Calculated properties

| compound | space group | functional | result |
|---|---|---|---|
| Au8Mg2Y | C2/m | r2SCAN | zz component of the Y electric-field-gradient tensor in its principal axis system -1.08 ×10²¹ V/m²; (Vxx − Vyy)/Vzz at the Y site 0.84; zz component of the Mg electric-field-gradient tensor in its principal axis system 0.53 ×10²¹ V/m²; (Vxx − Vyy)/Vzz at the Mg site 0.45; Mg quadrupolar coupling constant CQ (absolute value) 2.53 MHz; highest-frequency Mg NQR line 0.733 MHz |
| Bi5Ge2O12 | C2/m | r2SCAN | zz component of the Ge electric-field-gradient tensor in its principal axis system -7.90 ×10²¹ V/m²; (Vxx − Vyy)/Vzz at the Ge site 0.54; Ge quadrupolar coupling constant CQ (absolute value) 37.4 MHz; highest-frequency Ge NQR line 6.09 MHz |
| Ni4ErB | P6/mmm | r2SCAN | zz component of the B electric-field-gradient tensor in its principal axis system -0.61 ×10²¹ V/m²; (Vxx − Vyy)/Vzz at the B site 0.00; B quadrupolar coupling constant CQ (absolute value) 0.594 MHz; highest-frequency B NQR line 0.297 MHz |
| ScI2Cl | C2/m | r²SCAN+rVV10 | zz component of the Sc electric-field-gradient tensor in its principal axis system 0.67 ×10²¹ V/m²; (Vxx − Vyy)/Vzz at the Sc site 0.46; Sc quadrupolar coupling constant CQ (absolute value) 3.56 MHz; highest-frequency Sc NQR line 0.746 MHz; zz component of the I electric-field-gradient tensor in its principal axis system -20.1 ×10²¹ V/m²; (Vxx − Vyy)/Vzz at the I site 0.19 |
| Rb2Cd3(SO4)3(OH)2·2H2O | Cmc21 | r2SCAN | zz component of the Rb electric-field-gradient tensor in its principal axis system 3.37 ×10²¹ V/m²; (Vxx − Vyy)/Vzz at the Rb site 0.52; Rb quadrupolar coupling constant CQ (absolute value) 10.9 MHz; highest-frequency Rb NQR line 5.68 MHz |
| Au4AgPd4 | I4/mmm | r2SCAN | zz component of the Ag electric-field-gradient tensor in its principal axis system 0.69 ×10²¹ V/m²; (Vxx − Vyy)/Vzz at the Ag site 0.00 |
| C8H18N2NiO6 | P2_1 | r²SCAN+rVV10 | zz component of the Ni electric-field-gradient tensor in its principal axis system -1.42 ×10²¹ V/m²; (Vxx − Vyy)/Vzz at the Ni site 0.21; Ni quadrupolar coupling constant CQ (absolute value) 5.58 MHz; highest-frequency Ni NQR line 2.81 MHz |
| Sn2InK6 | R-3m | r2SCAN | zz component of the In electric-field-gradient tensor in its principal axis system -17.8 ×10²¹ V/m²; (Vxx − Vyy)/Vzz at the In site 0.00; In quadrupolar coupling constant CQ (absolute value) 332 MHz; highest-frequency In NQR line 55.3 MHz; zz component of the Sn electric-field-gradient tensor in its principal axis system 9.81 ×10²¹ V/m²; (Vxx − Vyy)/Vzz at the Sn site 0.00 |
| Nb2Mn5AlB2 | P4/mbm | r2SCAN | zz component of the Nb electric-field-gradient tensor in its principal axis system 3.52 ×10²¹ V/m²; (Vxx − Vyy)/Vzz at the Nb site 0.00; Nb quadrupolar coupling constant CQ (absolute value) 27.2 MHz; highest-frequency Nb NQR line 4.53 MHz; zz component of the Al electric-field-gradient tensor in its principal axis system 0.35 ×10²¹ V/m²; (Vxx − Vyy)/Vzz at the Al site 0.00 |
| TiFeF6 | P-1 | r²SCAN+U | zz component of the Fe electric-field-gradient tensor in its principal axis system 19.4 ×10²¹ V/m²; (Vxx − Vyy)/Vzz at the Fe site 0.04; zz component of the Ti electric-field-gradient tensor in its principal axis system 1.89 ×10²¹ V/m²; (Vxx − Vyy)/Vzz at the Ti site 0.16; Ti quadrupolar coupling constant CQ (absolute value) 11.3 MHz; highest-frequency Ti NQR line 2.41 MHz |
| Rh3NiCa2Si4 | P-4m2 | r2SCAN | zz component of the Ca electric-field-gradient tensor in its principal axis system 1.42 ×10²¹ V/m²; (Vxx − Vyy)/Vzz at the Ca site 0.11; Ca quadrupolar coupling constant CQ (absolute value) 1.40 MHz; highest-frequency Ca NQR line 0.300 MHz; zz component of the Ni electric-field-gradient tensor in its principal axis system -0.73 ×10²¹ V/m²; (Vxx − Vyy)/Vzz at the Ni site 0.00 |
| GaCrS3 | C2/c | r2SCAN | zz component of the Ga electric-field-gradient tensor in its principal axis system 4.14 ×10²¹ V/m²; (Vxx − Vyy)/Vzz at the Ga site 0.71; Ga quadrupolar coupling constant CQ (absolute value) 17.1 MHz; highest-frequency Ga NQR line 9.24 MHz |
| RhBa6As2I3 | C2/m | r²SCAN+rVV10 | zz component of the Rh electric-field-gradient tensor in its principal axis system -0.38 ×10²¹ V/m²; (Vxx − Vyy)/Vzz at the Rh site 0.00; zz component of the As electric-field-gradient tensor in its principal axis system 3.66 ×10²¹ V/m²; (Vxx − Vyy)/Vzz at the As site 0.00; As quadrupolar coupling constant CQ (absolute value) 27.5 MHz; highest-frequency As NQR line 13.8 MHz |
| Sc4CSe2S | P2/m | r2SCAN | zz component of the C electric-field-gradient tensor in its principal axis system -0.29 ×10²¹ V/m²; (Vxx − Vyy)/Vzz at the C site 0.05; zz component of the S electric-field-gradient tensor in its principal axis system -1.29 ×10²¹ V/m²; (Vxx − Vyy)/Vzz at the S site 0.91; S quadrupolar coupling constant CQ (absolute value) 2.16 MHz; highest-frequency S NQR line 1.22 MHz |
| Sn5K2Cl12 | C2/m | r²SCAN+rVV10 | zz component of the K electric-field-gradient tensor in its principal axis system 0.80 ×10²¹ V/m²; (Vxx − Vyy)/Vzz at the K site 0.64; K quadrupolar coupling constant CQ (absolute value) 1.17 MHz; highest-frequency K NQR line 0.625 MHz |
| SnPdCoTi | I-4m2 | r2SCAN | zz component of the Sn electric-field-gradient tensor in its principal axis system 9.41 ×10²¹ V/m²; (Vxx − Vyy)/Vzz at the Sn site 0.00 |